Within r2SCAN, a disordered solid solution of Ti0.762Sn0.238O2 in P4_2/mnm is found to have an E_f of -2.9 eV/atom.
Within r2SCAN, CuGa3As2Se2 in P-4m2 (at 1.5 GPa) is found to have a mean atomic volume of 22 Å³/atom.
Fm-3m LiCl(100)/F-43m CdTe(110) was studied in r2SCAN+rVV10, where its W_sep equals 0.16 J/m2, its shortest distance across the interface equals 2.76 Å and its potential step due to the interface dipole equals -0.32 eV.
paramontroseite VO2 in Pnma (-2% biaxial strain in the (001) plane) was studied in optPBE-vdW, where its total magnetic moment per atom equals 0.3 μB per atom.